Computed values

Task: estimate the r2SCAN+rVV10 with HSE06 band edges result for S-site As in CsCuS4 (space group P2_12_12_1, #19) (Wyck. 4a, frac. coords. 0.15 0.36 0.85, most defect-favoring growth limit).
Answer: formation energy with Fermi level in mid gap 1.13 eV

Task: estimate the r2SCAN with HSE06 band edges result for the S vacancy in ordered CuGaSe0.5S1.5 (space group C2, #5) (4c position, (x, y, z) = (0.25, 0.24, 0.25), growth chemical potentials minimizing the defect's E_form) (remark: further charges may be stable).
Answer: formation energy with Fermi level in mid gap 1.70 eV

Task: estimate the r2SCAN with HSE06 band edges result for the Bi vacancy in sillenite Bi12GeO20 (in the growth environment that most promotes this defect) (remark: further charges may be stable).
Answer: formation energy with Fermi level in mid gap 2.10 eV

Task: estimate the r2SCAN with HSE06 band edges result for Al on Si's site in thortveitite (Sc2Si2O7) (space group C2/m) (in the growth that favours it most).
Answer: formation energy with Fermi level in mid gap 0.20 eV

Q: What does r2SCAN with HSE06 band edges give for Ga-site Ni in HgGa4P4Se (space group R3m, #160) (Wyck. 3a, frac. coords. 0 0 0.59, most defect-favoring growth limit)?
A: The formation energy with Fermi level in mid gap is 1.22 eV.

Q: What does r2SCAN with HSE06 band edges give for S-site N in ordered MgSe0.2S0.8 (space group I4/mmm, #139) (crystallographic site 4e at (0, 0, 0.3), synthesis conditions most favoring the defect)?
A: The formation energy with Fermi level in mid gap is 1.16 eV.

Q: What does r2SCAN+rVV10 with HSE06 band edges give for the Cd vacancy in CdGaSbSe (space group R3m, #160) (in the growth environment that most promotes this defect) (remark: further charges may be stable)?
A: The formation energy with Fermi level in mid gap is 1.18 eV.

Task: estimate the r2SCAN with HSE06 band edges result for interstitial O in alpha-ZnP2O6 (space group C2/c) (in the growth that favours it most) (remark: further charges may be stable).
Answer: formation energy with Fermi level in mid gap 3.29 eV

Q: What does r2SCAN+rVV10 with HSE06 band edges give for a Cd self-interstitial in ordered Mg0.5Cd0.5Te (space group R3m, #160) (in the growth environment that most promotes this defect) (remark: further charges may be stable)?
A: The formation energy with Fermi level in mid gap is 1.31 eV.

Q: What does r2SCAN+rVV10 with HSE06 band edges give for Se-site F in KLi2AsSe4 (space group I-42m, #121) (in the growth environment that most promotes this defect)?
A: The formation energy with Fermi level in mid gap is 1.55 eV.

Q: What does r2SCAN with HSE06 band edges give for Ti-site Al in ordered Hf0.5Ti0.5O2 (space group I4_1/a, #88) (in the growth environment that most promotes this defect)?
A: The formation energy with Fermi level in mid gap is -0.17 eV.

Task: estimate the r2SCAN+rVV10 with HSE06 band edges result for Ge-site Ni in ordered Sn0.5Ge0.5Te (space group R3m, #160) (in the growth environment that most promotes this defect).
Answer: formation energy with Fermi level in mid gap 0.68 eV

Q: What does r2SCAN+rVV10 with HSE06 band edges give for Se-site As in K4GeSe4 (space group P-43n, #218) (Wyckoff 24i, x = 0.1, y = 0.35, z = 0.61, growth conditions giving the defect its lowest formation energy)?
A: The formation energy with Fermi level in mid gap is 1.18 eV.

Task: estimate the r2SCAN+rVV10 with HSE06 band edges result for the S vacancy in SiS2 (space group P2_1/c, #14) (crystallographic site 4e at (0.25, 0.14, 0.49), synthesis conditions most favoring the defect).
Answer: formation energy with Fermi level in mid gap 1.24 eV

Task: estimate the r2SCAN with HSE06 band edges result for an O self-interstitial in SrAs2O6 (space group P-31m, #162) (in the growth environment that most promotes this defect).
Answer: formation energy with Fermi level in mid gap 2.92 eV

Task: estimate the r2SCAN with HSE06 band edges result for B-site Be in Sr2BN2F (space group Pnma, #62) (in the growth environment that most promotes this defect).
Answer: formation energy with Fermi level in mid gap 1.19 eV

Q: What does r2SCAN+rVV10 with HSE06 band edges give for an As antisite on the Cd site in CaAl2Si2-type BaCd2As2 (space group P-3m1, #164) (in the growth environment that most promotes this defect) (remark: further charges may be stable)?
A: The formation energy with Fermi level in mid gap is 1.26 eV.

Task: estimate the r2SCAN with HSE06 band edges result for the Se vacancy in La2Ag2O2TeSe (space group P4mm, #99) (in the growth environment that most promotes this defect).
Answer: formation energy with Fermi level in mid gap 1.73 eV

Q: What does r2SCAN with HSE06 band edges give for Si-site Sr in 3C-SiC (in the growth environment that most promotes this defect)?
A: The formation energy with Fermi level in mid gap is 7.68 eV.

Task: estimate the r2SCAN+rVV10 with HSE06 band edges result for F on S's site in ZrSnS3 (space group Pnma) (site 4c at 0.17 0.25 0.49, in the growth that favours it most).
Answer: formation energy with Fermi level in mid gap 0.50 eV

Q: What does r2SCAN+rVV10 with HSE06 band edges give for Se-site Br in CuAlP2Se6 (space group R3, #146) (9b site (0.01, 0.35, 0.15), under growth conditions most favorable to the defect)?
A: The formation energy with Fermi level in mid gap is 1.34 eV.

Q: What does r2SCAN+rVV10 with HSE06 band edges give for Sr on Rb's site in Rb2PtCl6 (space group Fm-3m) (in the growth that favours it most) (remark: further charges may be stable)?
A: The formation energy with Fermi level in mid gap is 0.28 eV.

Q: What does r2SCAN with HSE06 band edges give for the N vacancy in Y2ScN3 (space group P-3m1, #164) (2d (1/3, 2/3, z) with z = 0.85, growth limit where the defect's ΔHf is lowest) (remark: further charges may be stable; Its formation energy is below zero at every Fermi level, so either the crystal takes up this defect in bulk, or a competing phase that would limit it isn't listed)?
A: The formation energy with Fermi level in mid gap is -1.75 eV.

Task: estimate the r2SCAN with HSE06 band edges result for F on O's site in Ag3BO3 (space group R-3c) (in equilibrium with the phases into which the crystal would decompose).
Answer: formation energy with Fermi level in mid gap 1.38 eV